Computed values

- rhombohedral Sr₂NiRh intermetallic (R3m): r2SCAN+rVV10 V_zz at the Ni nucleus -3.71 ×10²¹ V/m², η of the EFG at Ni 0.00, magnitude of the Ni quadrupole coupling constant 14.5 MHz, Ni NQR frequency ν_NQR (highest line) 7.27 MHz, V_zz at the Rh nucleus -0.43 ×10²¹ V/m², η of the EFG at Rh 0.00
- NbVNi6 (Pmm2): r2SCAN V_zz at the Nb nucleus 3.22 ×10²¹ V/m², η of the EFG at Nb 0.07, magnitude of the Nb quadrupole coupling constant 24.9 MHz, Nb NQR frequency ν_NQR (highest line) 4.15 MHz, V_zz at the V nucleus 2.04 ×10²¹ V/m², η of the EFG at V 0.36
- rhombohedral Mg₂AgAu₄Al intermetallic (R3̄m): r2SCAN V_zz at the Al nucleus -0.73 ×10²¹ V/m², η of the EFG at Al 0.00, magnitude of the Al quadrupole coupling constant 2.57 MHz, Al NQR frequency ν_NQR (highest line) 0.771 MHz
- tetragonal Ti₄Rh₅Ga intermetallic (P4/mmm): r2SCAN V_zz at the Ga nucleus -3.12 ×10²¹ V/m², η of the EFG at Ga 0.00, magnitude of the Ga quadrupole coupling constant 12.9 MHz, Ga NQR frequency ν_NQR (highest line) 6.46 MHz
- rhombohedral Bi₆GeTe₁₀ (R3̄m): r2SCAN+rVV10 V_zz at the Ge nucleus 0.40 ×10²¹ V/m², η of the EFG at Ge 0.00, magnitude of the Ge quadrupole coupling constant 1.91 MHz, Ge NQR frequency ν_NQR (highest line) 0.318 MHz
- hexagonal SrZnIn intermetallic (P6₃/mmc): r2SCAN V_zz at the Sr nucleus 0.47 ×10²¹ V/m², η of the EFG at Sr 0.00, magnitude of the Sr quadrupole coupling constant 3.46 MHz, Sr NQR frequency ν_NQR (highest line) 0.576 MHz, V_zz at the Zn nucleus 7.86 ×10²¹ V/m², η of the EFG at Zn 0.00
- rhombohedral AlSiS (R3̄m): r2SCAN+rVV10 V_zz at the Al nucleus -3.11 ×10²¹ V/m², η of the EFG at Al 0.00, magnitude of the Al quadrupole coupling constant 11.0 MHz, Al NQR frequency ν_NQR (highest line) 3.31 MHz, V_zz at the Si nucleus -0.42 ×10²¹ V/m², η of the EFG at Si 0.00
- tetragonal lanthanum nickel silicide LaNi₉Si₄ (I4/mcm): r2SCAN V_zz at the La nucleus 0.79 ×10²¹ V/m², η of the EFG at La 0.00, magnitude of the La quadrupole coupling constant 3.94 MHz, La NQR frequency ν_NQR (highest line) 0.844 MHz, V_zz at the Si nucleus -1.57 ×10²¹ V/m², η of the EFG at Si 0.76
- monoclinic nickel(II) metavanadate (NiV₂O₆) (C2/c): r2SCAN+U V_zz at the Ni nucleus 2.34 ×10²¹ V/m², η of the EFG at Ni 0.04, magnitude of the Ni quadrupole coupling constant 9.15 MHz, Ni NQR frequency ν_NQR (highest line) 4.57 MHz, V_zz at the V nucleus -4.28 ×10²¹ V/m², η of the EFG at V 0.25
- orthorhombic Ba₂Pt(OH)₈ (Pbca): r2SCAN V_zz at the Ba nucleus 4.55 ×10²¹ V/m², η of the EFG at Ba 0.77, magnitude of the Ba quadrupole coupling constant 26.0 MHz, Ba NQR frequency ν_NQR (highest line) 14.2 MHz
- monoclinic distrontium silicate (Sr₂SiO₄) (P2₁/m): r2SCAN V_zz at the Si nucleus -2.48 ×10²¹ V/m², η of the EFG at Si 0.76
- tetragonal lanthanum platinum silver silicide La₂Pt₄AgSi₃ (P4̄m2): r2SCAN V_zz at the La nucleus -5.14 ×10²¹ V/m², η of the EFG at La 0.91, magnitude of the La quadrupole coupling constant 25.6 MHz, La NQR frequency ν_NQR (highest line) 5.00 MHz, V_zz at the Ag nucleus 7.06 ×10²¹ V/m², η of the EFG at Ag 0.00
- triclinic sodium silver zirconium fluoride NaAgZr₂F₁₁ (P1̄): r2SCAN V_zz at the Na nucleus 1.27 ×10²¹ V/m², η of the EFG at Na 0.52, magnitude of the Na quadrupole coupling constant 3.20 MHz, Na NQR frequency ν_NQR (highest line) 1.67 MHz, V_zz at the Ag nucleus -22.6 ×10²¹ V/m², η of the EFG at Ag 0.56
- RbCaFe4As4 (P4/mmm): r2SCAN V_zz at the Rb nucleus -3.84 ×10²¹ V/m², η of the EFG at Rb 0.20, magnitude of the Rb quadrupole coupling constant 12.4 MHz, Rb NQR frequency ν_NQR (highest line) 6.23 MHz, V_zz at the Ca nucleus 0.44 ×10²¹ V/m², η of the EFG at Ca 0.55
- orthorhombic titanium gold boride Ti₂AuB₂ (Cmmm): r2SCAN V_zz at the Ti nucleus -0.98 ×10²¹ V/m², η of the EFG at Ti 1, magnitude of the Ti quadrupole coupling constant 5.84 MHz, Ti NQR frequency ν_NQR (highest line) 1.12 MHz, V_zz at the B nucleus 0.61 ×10²¹ V/m²
- MgAg2Au8 (C2/m): r2SCAN V_zz at the Mg nucleus -0.07 ×10²¹ V/m², η of the EFG at Mg 0.39, magnitude of the Mg quadrupole coupling constant 0.317 MHz, Mg NQR frequency ν_NQR (highest line) 0.093 MHz, V_zz at the Ag nucleus -1.06 ×10²¹ V/m², η of the EFG at Ag 0.63